Calculated properties

[r²SCAN] trigonal PtCuAl [#164]: resistivity times mean free path, ρλ (along c) = 9.407 10⁻¹⁶ Ω m²